Simulation summary

Compound & Space group & Case & lab value & Method & Remark & Result \\
\hline
tetragonal SnTiO$_{3}$ & No. 87 & - & - & r2SCAN+rVV10 & - & electric field gradient (EFG) V$_{zz}$ at titanium nuclei 2.45 ×10²¹ V/m²; asymmetry parameter η of the Ti EFG tensor 0.05; size of the Ti NMR quadrupolar coupling C$_{Q}$ 14.6 MHz; position of the highest-frequency peak in the titanium NQR spectrum 3.13 MHz; electric field gradient (EFG) V$_{zz}$ at tin nuclei -25.3 ×10²¹ V/m²; asymmetry parameter η of the Sn EFG tensor 0.33 \\
CsBa2US5 & Immm & - & - & r2SCAN+rVV10 & - & ΔE$_{hull}$ 0.0 meV/atom; cohesive energy 4.99 eV per atom; mass per unit volume 4.59 g/cm3; SOC-corrected formation energy -2.046 eV per atom \\
cubic BaRbF$_{6}$ & No. 200 & - & - & DFT-r2SCAN & - & ΔE$_{hull}$ 0.0 meV/atom; cohesive energy 3.37 eV per atom; mass per unit volume 4.14 g/cm3 \\
(0001)-oriented hexagonal Mo$_{2}$W$_{3}$Mg$_{4}$N$_{10}$H$_{2}$ surface & No. 194 & - & - & r2SCAN+rVV10 & - & surface semi-local DFT electron affinity (EA) 0.79 eV \\
CsCl-type zirconium cobalt & - & - & - & r2SCAN + spin-orbit coupling & - & spin-only magnetisation 0.35 T \\
MoOI2 & C2/m & - & - & r2SCAN+U+rVV10 & - & Mo 4d electron count per atom (filled states) 4.2; E$_{F}$-referenced center of mass of the occupied Mo 4d partial DOS -4.04 eV; O 2p electron count per atom (filled states) 4.8; E$_{F}$-referenced center of mass of the occupied O 2p partial DOS -4.67 eV; I 5p electron count per atom (filled states) 5.2; E$_{F}$-referenced center of mass of the occupied I 5p partial DOS -2.89 eV \\
tetragonal ordered Sr$_{0.75}$Ca$_{0.25}$Br$_{2}$ & No. 139 & under uniaxial strain of +3% in the [001] direction & - & evGW0@PBEsol & - & calculated minimum direct band gap 5.971 eV \\
beta-hafnium tetrafluoride & - & - & - & DFT-r2SCAN & - & average Hf vibrational frequency ω$_{av}$ 182 cm⁻¹; average F vibrational frequency ω$_{av}$ 327 cm⁻¹ \\
TaW2Mo5 & I4/mmm & - & - & DFT-r2SCAN & - & interband part of Im ε(ω) at a photon energy of 0.5 eV 29; interband part of Im ε(ω) at a photon energy of 0.75 eV 25; interband part of Im ε(ω) at a photon energy of 1 eV 24; interband part of Im ε(ω) at a photon energy of 1.25 eV 30; interband part of Im ε(ω) at a photon energy of 1.5 eV 33; interband part of Im ε(ω) at a photon energy of 2 eV 25 \\
trigonal La$_{2}$SbF$_{3}$ & No. 164 & - & - & r2SCAN+rVV10 & - & atomic volume 19.2 A^3/atom \\
V2CAs & P63/mmc & - & - & DFT-r2SCAN & - & maximum phonon energy 80 meV \\
trigonal AlGa$_{6}$La$_{2}$ & No. 164 & - & - & DFT-r2SCAN & - & shear modulus 47.2 GPa; Young's modulus (Y) 117 GPa; Poisson ratio (ν) 0.24; mass per unit volume 6.50 g/cm3; bulk modulus B 73.3 GPa; elastic anisotropy (universal index) 0.32 \\
wurtzite beryllium sulfide & No. 186 & - & - & DFT-r2SCAN & - & largest component of the Pockels tensor 0.46 pm/V; largest product of the cubed refractive index and the Pockels coefficient 5.11 pm/V; max. EO figure of merit n³r/ε$_{r}$ (ε$_{r}$ parallel to the field) 0.70 pm/V \\
cubic SnSc$_{2}$Se$_{4}$ & No. 227 & - & - & r2SCAN + spin-orbit coupling & - & valence-band spin splitting Δ$_{v}$ 0.00 meV; linear spin-splitting coefficient for holes 0.00 eV Å; conduction-band spin splitting 0.00 meV; spin-splitting coefficient α for conduction electrons 0.00 eV Å \\
tetragonal NdVO$_{4}$ (neodymium vanadate) & No. 141 & structure from r2SCAN relaxation & optical gap = 3.72 eV (zircon, single crystal, 298 K, direct, optical absorption) & DFT-HSE06 & 4f levels left out & calculated band-gap energy 4.52 eV \\
Ca3TeO6 & R-3 & - & - & DFT-r2SCAN & - & wavenumber of the most intense infrared band 410 cm⁻¹; intensity of the strongest IR band 1913 km/mol; total intensity of the IR-active modes 6351 km/mol; highest polar LO phonon frequency 725 cm⁻¹ \\
SrMg2Si2 & I4/mmm & - & - & DFT-r2SCAN & - & phonon-limited basal-plane resistivity at 300 K 49.43 μΩ cm; phonon contribution to the c-axis resistivity at 300 K 38.07 μΩ cm; electron-phonon coupling constant λ 0.284; electron mean free path (EMFP) at 300 K 9.918 nm \\
cubic InPd$_{2}$Zn & No. 225 & - & - & DFT-HSE06 & - & atomic volume 15.9 A^3/atom \\
Sr6N3Br2Cl & P-3m1 & - & - & DFT-r2SCAN & - & atomic volume 24.0 A^3/atom \\
orthorhombic VBeKSe$_{3}$ & No. 63 & - & - & DFT-r2SCAN & - & calculated lowest direct bandgap 0.38 eV \\
tetragonal InTaO$_{4}$ (indium tantalate) & No. 109 & V$_{\mathrm{O}}^{0}$ (next to 1 In and 2 Ta), supercell of 24 atoms & - & MVS & - & calculated largest energy gap near the Fermi level 1.943 eV; calculated E$_{LUMO}$ − E$_{HOMO}$ 1.943 eV \\
PbFe3(CO3)4 & C2 & - & - & r2SCAN+U & - & electron band mass 4.90 mₑ \\
trigonal Ti$_{6}$N & No. 162 & +1.5% equibiaxial strain in (0001), other strain components zero & - & PET-OMat-S (machine-learned potential) & without LO-TO splitting & ω$_{max}$(Γ) 526 cm⁻¹ \\
cubic Bi$_{12}$GeO$_{20}$ & No. 197 & - & - & DFT-r2SCAN & - & Bader volume averaged over Bi sites 19.8 Å^3; Bader volume averaged over Ge sites 7.8 Å^3; Bader volume averaged over O sites 14.2 Å^3 \\